{"formula": "FeBi₂Se₄", "sg": "R-3m", "case": "ultrathin sheet, N = 2 layers", "xc": "DFT-LDA", "cleavage energy [J/m2]": 0.28}